First-principles data

## Cr8F48Mo7Sb (No. 148)
r2SCAN+U results
volume of the unit cell (hexagonal axes): 2502 Å³
number of formula units Z: 3